At the r2SCAN+rVV10 level, Ag3Sn(100) [Pmmn] on Mg2Sn(110) [Fm-3m] (remark: this method failed a lab check: work of separation) shows a work of separation W_sep of 1.32 J/m^2. At the r2SCAN+rVV10 level, HfRu(100) [Pm-3m] on PtS(101) [P42/mmc] (remark: this method failed a lab check: work of separation) shows a work of separation W_sep of 3.90 J/m^2. According to r2SCAN+rVV10, NbPd3(001) [I4/mmm] on CdSe(100) [F-43m] (remark: this method failed a lab check: work of separation) has a work of separation W_sep of 2.31 J/m^2. At the r2SCAN+rVV10 level, CdTe(100) [F-43m] on ZnSnSb2(100) [I-42d], lattice match 3 shows an ideal work of separation of 1.09 J/m^2 and a shortest interfacial contact distance of 2.67 Å. According to r2SCAN+rVV10, Ca2Sn(001) [Pnma] on Ba2OTe(001) [P4/nmm] has a work of separation W_sep of 0.527 J/m^2, a shortest interfacial contact distance of 3.19 Å and an interface dipole Δ of 0.956 eV. At the r2SCAN+rVV10 level, MoSe2(0001) [P63/mmc] on BaBr2(001) [Pnma] shows a work of separation W_sep of 0.276 J/m^2, a shortest interfacial contact distance of 3.42 Å and an interface dipole Δ of -0.145 eV. At the r2SCAN+rVV10 level, Nb3Au(100) [Pm-3n] on Hf2Ge(101) [I4/mcm] shows a work of separation W_sep of 4.05 J/m^2, a shortest interfacial contact distance of 2.60 Å and a contact potential of 0.34 eV. At the r2SCAN+rVV10 level, Ca3BiN(110) [Pm-3m] on K2Te(110) [Fm-3m] shows a work of separation W_sep of 0.49 J/m^2, a shortest interfacial contact distance of 2.70 Å and an interface dipole Δ of -0.29 eV. At the r2SCAN+rVV10 level, InI(001) [Cmcm] on MoTe2(0001) [P63/mmc] shows a work of separation W_sep of 0.30 J/m^2, a shortest interfacial contact distance of 3.72 Å and an interface dipole Δ of 0.11 eV. At the r2SCAN+rVV10 level, FeCo(110) [Pm-3m] on Y2Si2O7(110) [C2/m] (remark: this method failed a lab check: work of separation) shows a work of separation W_sep of 1.13 J/m^2. At the r2SCAN+rVV10 level, Ru(0001) [P63/mmc] on MoS2(0001) [R3m] (remark: this method failed a lab check: work of separation) shows a work of separation W_sep of 1.66 J/m^2. At the r2SCAN+rVV10 level, PdAs2(111) [Pa-3] on La2BiO2(101) [I4/mmm] shows a work of separation W_sep of 1.43 J/m^2, a shortest interfacial contact distance of 2.18 Å and a contact potential of 2.58 eV. At the r2SCAN+rVV10 level, Y5Si3(0001) [P63/mcm] on Cu(111) [Fm-3m] shows a work of separation W_sep of 2.60 J/m^2, a shortest interfacial contact distance of 2.39 Å and a contact potential of -1.11 eV. At the r2SCAN+rVV10 level, LaB6(111) [Pm-3m] on NiSi2(111) [Fm-3m] shows a work of separation W_sep of 1.53 J/m^2, a shortest interfacial contact distance of 2.09 Å and a contact potential of -0.74 eV. According to r2SCAN+rVV10, Ag2SeO4(011) [Fddd] on ZnFe2O4(110) [Fd-3m] has a work of separation W_sep of 1.11 J/m^2, a shortest interfacial contact distance of 1.96 Å and an interface dipole Δ of -0.48 eV. According to r2SCAN+rVV10, P-3m1 HfSe2(0001) on F-43m BAs(110) has a work of separation W_sep of 0.271 J/m^2, a shortest interfacial contact distance of 3.56 Å and an interface dipole Δ of -0.0249 eV. According to r2SCAN+rVV10, R-3 MnTiO3(0001) on Fm-3m SrO(100) has a work of separation W_sep of 1.21 J/m^2, a shortest interfacial contact distance of 1.94 Å and an interface dipole Δ of 0.0814 eV. According to r2SCAN+rVV10, the Al3Sc(111)–YF3(001) (β-YF3 structure) interface (remark: this method failed a lab check: a work of adhesion's change between two substrates) has a work of separation W_sep of 0.69 J/m^2, an interfacial work of adhesion (bounded above by 2γ of the metal) of 0.69 J/m^2 and a contact angle of 123 deg. At the r2SCAN+rVV10 level, Ir2P(100) [Fm-3m] on YIr2(100) [Fd-3m] shows a work of separation W_sep of 4.28 J/m^2, a shortest interfacial contact distance of 2.63 Å and a contact potential of 1.99 eV. At the r2SCAN+rVV10 level, the Au(111)–Sn-terminated SrSnO3(010) (orthorhombic perovskite structure) interface (remark: this method failed a lab check: a work of adhesion's change between two substrates) shows a work of separation W_sep of 1.12 J/m^2, an interfacial work of adhesion (bounded above by 2γ of the metal) of 1.12 J/m^2 and a contact angle of 95 deg. At the r2SCAN+rVV10 level, R-3c GaF3(01-12) on Pbca HfO2(010) shows a work of separation W_sep of 2.08 J/m^2, a shortest interfacial contact distance of 1.89 Å and an interface dipole Δ of 2.44 eV. According to r2SCAN+rVV10, Co2MnGa(110) [Fm-3m] on BaTiO3(110) [P4mm] (remark: this method failed a lab check: work of separation) has a work of separation W_sep of 1.37 J/m^2. According to r2SCAN+rVV10, K2PtCl4(111) [P4/mmm] on Si(110) [Fd-3m], lattice match 3 has a work of separation W_sep of 0.579 J/m^2, a shortest interfacial contact distance of 2.17 Å and an interface dipole Δ of -1.00 eV. According to r2SCAN+rVV10, P63/mmc MoTe2(0001) on P42/mmc PtS(100) has a work of separation W_sep of 0.943 J/m^2, a shortest interfacial contact distance of 2.66 Å and an interface dipole Δ of -0.794 eV. According to r2SCAN+rVV10, R-3m GeSb2Te4(0001) on R-3m Sb2Te3(0001) has a work of separation W_sep of 0.340 J/m^2, a shortest interfacial contact distance of 3.87 Å and an interface dipole Δ of -0.00203 eV. At the r2SCAN+rVV10 level, AgAlS2(110) [I-42d] on ZnGeP2(110) [I-42d], lattice match 2 shows an ideal work of separation of 0.90 J/m^2, a shortest interfacial contact distance of 2.11 Å and an interface dipole Δ of 0.05 eV. At the r2SCAN+rVV10 level, Fm-3m Cu(100) on P42/mnm RuO2(110), fit 4 shows a work of separation W_sep of 2.13 J/m^2, a shortest interfacial contact distance of 1.88 Å and a contact potential of -0.837 eV. According to r2SCAN+rVV10, KTbS2(10-14) [R-3m] on BeO(10-10) [P63mc] has a work of separation W_sep of 1.14 J/m^2, a shortest interfacial contact distance of 2.25 Å and an interface dipole Δ of -0.51 eV. At the r2SCAN+rVV10 level, HfO2(010) [Pbca] on CaSb2O6(10-12) [P-31m], lattice match 2 shows a work of separation W_sep of 1.86 J/m^2, a shortest interfacial contact distance of 1.92 Å and an interface dipole Δ of -0.388 eV. According to r2SCAN+rVV10, 2L-Ta4Co2PdSe12 (remark: this method failed a lab check: work of separation) has an ideal work of separation of 0.343 J/m^2. At the r2SCAN+rVV10 level, Fm-3m ScS(100) on Fm-3m HoAs(100) shows a work of separation W_sep of 0.763 J/m^2, a shortest interfacial contact distance of 2.87 Å and a contact potential of -1.28 eV. According to r2SCAN+rVV10, Cu(111) [Fm-3m] on Mo2N(100) [I41/amd] has a work of separation W_sep of 3.14 J/m^2, a shortest interfacial contact distance of 2.50 Å and a contact potential of 0.950 eV.